First-principles data

Crystal, Space group, System, Theory, Remark, Result
BaSrTi2N4, P4mm, negative charge carriers (e⁻), HSE06+SOC, -, Seebeck coefficient at 900 K (doping 1e+18 per cm³) -561 μV/K; Seebeck coefficient at 900 K (doping 1e+19 per cm³) -363 μV/K; Seebeck coefficient at 900 K (doping 1e+20 per cm³) -167 μV/K
Ti2Rh6B, Fm-3m, -, DFT-r2SCAN, -, plasma energy 4.6 eV; root mean square Fermi speed 0.45 ×10⁶ m/s; coupling weighted logarithmic mean phonon energy 19 meV; coupling weighted root mean square phonon energy 23 meV; lambda times mean square phonon energy 160 meV²; phonon energy below which half of lambda lies 19 meV
VNi6Cu2, P-62m, -, DFT-r2SCAN, -, states at the Fermi level per eV per atom of its element (V 3d) 0.69; states at the Fermi level per eV per atom of its element (Ni 3d) 0.70; states at the Fermi level per eV per atom of its element (Cu 3d) 0.15
Nd2MgFeO6, P21/c, -, r2SCAN+U, 4f levels left out, energy above hull 21 meV/atom; density 6.55 g/cm³; net moment without 4f moments 0.00 μB per formula unit
K3In5Se8, P422, -, r2SCAN+rVV10, -, mean Bader basin volume (K) 20.1 Å³; mean Bader basin volume (In) 21.2 Å³; mean Bader basin volume (Se) 34.6 Å³
MgP2, I4122, temperature: 300, "Boltzmann equation in PET-MAD, on a structure that the potential relaxed and DFT didn't", -, "mean lattice thermal conductivity at 300 K by the Boltzmann equation in a learned potential 10.73 W/(m K); lattice thermal conductivity in its best direction at 300 K by the Boltzmann equation in a learned potential 15.04 W/(m K); lattice thermal conductivity in its worst direction at 300 K by the Boltzmann equation in a learned potential 8.58 W/(m K); ratio of the best direction's lattice thermal conductivity to the worst's at 300 K by the Boltzmann equation in a learned potential 1.75; mean lattice thermal conductivity with one isotope of each element at 300 K by the Boltzmann equation in a learned potential 10.90 W/(m K); mean width of the phonons, as a share of their frequency, at 300 K by the Boltzmann equation in a learned potential 0.99 %"
Mg14CoMnO16, P4/mmm, "neutral point defect V_O, 1a site (0, 0, 0), O-rich conditions", r2SCAN+U, -, formation energy 6.36 eV
BaF, Fddd, -, DFT-r2SCAN, -, rms displacement along one axis at 0 K (Ba) 0.044 Å; rms displacement along one axis at 0 K (F) 0.073 Å
BeZn4SSe4, R3m, -, DFT-PBEsol, -, lowest optical phonon at the zone centre (negative if imaginary) 39.83 cm⁻¹; mean electronic relative permittivity 6.845; long-wavelength refractive index (mean over directions) 2.616; birefringence (extraordinary less ordinary index) 0.006
Zn8Al, I4/mmm, -, DFT-r2SCAN, -, nearest neighbours (Al–Al) 2.57 Å; nearest neighbours (Zn–Zn) 2.57 Å
C20H12N6O2, P21/c, -, r2SCAN+rVV10, -, energy above hull 289 meV/atom; cohesive energy 5.41 eV/atom; density 1.53 g/cm³
TiNbNi, Ima2, -, PET-OMat-S (machine-learned potential), -, volume 15.2 Å³ per atom
KTlSrCl6, P-31c, -, r2SCAN+rVV10, -, volume 31.4 Å³ per atom
NaZn(CO3)(OH), Pc, at T = 300 K, DFT-r2SCAN, -, lattice thermal conductivity in 100 nm grains 1.4 W/(m K); lattice thermal diffusivity 0.61 mm²/s; isochoric heat capacity 2.49 MJ/(m³ K)
alpha-Pb3V2O8, -, -, DFT-r2SCAN, -, highest phonon frequency 901 cm-1; highest longitudinal phonon frequency at gamma 901 cm-1; mean phonon frequency 316 cm-1; Debye temperature of the mean phonon frequency 606 K; widest phonon gap 310 cm-1; zero point energy 58.7 meV/atom
LiRaLaTeO6, F-43m, -, DFT-r2SCAN, -, field gradient Vzz (Li) 0.00 ×10²¹ V/m²; field gradient Vzz (Ra) 0.00 ×10²¹ V/m²; field gradient Vzz (La) 0.00 ×10²¹ V/m²; field gradient Vzz (Te) 0.00 ×10²¹ V/m²; field gradient Vzz (O) 8.97 ×10²¹ V/m²; field gradient's asymmetry (O) 0.71
LaAl2Ge2, P-3m1, -, DFT-r2SCAN, -, elastic constant (C11) 116 GPa; elastic constant (C12) 39.9 GPa; elastic constant (C13) 55.5 GPa; elastic constant (C33) 129 GPa; elastic constant (C44) 50.7 GPa; elastic constant (C14) 17.2 GPa
Al2MoO6, P42/mnm, -, r2SCAN+rVV10, -, density 4.76 g/cm³; energy above competing phases 31 meV/atom; cohesive energy 6.17 eV/atom
CuPdSbS3, P212121, point defect Te_Sb, r2SCAN with HSE06 band edges, -, zero phonon line (hole capture at charge 0) 0.89 eV; relaxation energy (hole capture at charge 0) 0.26 eV; mean phonon energy (hole capture at charge 0) 16 meV; lower bound on the Huang Rhys factor (hole capture at charge 0) 16.4; classical barrier to nonradiative capture (hole capture at charge 0) 0.38 eV; emission peak if radiative (hole capture at charge 0) 0.63 eV
MgLa2FeO6, C2/m, at 6 GPa, WC, -, density of states within about 0.2 eV of the Fermi level 0.509 states/eV per atom; spin polarisation near the Fermi level -100 %; largest spin moment on one atom 1.617 μB
Sr3Fe2WO9(001), C2/m, "outermost layer half a layer of Fe2O2, subsurface O", r2SCAN+U, -, surface energy 1.18 J/m²
Cd3(TeO3)2Br2, C2/m, -, r2SCAN+rVV10, -, electron mass (at 3° from [101]) 0.32 m_e; electron mass (at 13° from [10−1]) 0.98 m_e; electron mass (along b) 1.1 m_e
SrMgO4, C2, -, PET-MAD-S 1.6 (machine-learned potential), -, shear modulus (Hill average) 37.47 GPa; Young's modulus (Hill average) 99.40 GPa; Poisson's ratio (Hill average) 0.327; longitudinal speed of sound in a polycrystal 6.042 km/s; transverse speed of sound in a polycrystal 3.067 km/s; elastic Debye temperature 444.3 K
Rh3Se2, C2/c, -, DFT-r2SCAN, -, states at the Fermi level 0.65 per eV per atom